Simulation summary

compound; symmetry; method; volume of the unit cell (Z = 8) [Å³]
Ca₂Pd₂Sn; Fdd2; r²SCAN; 927.6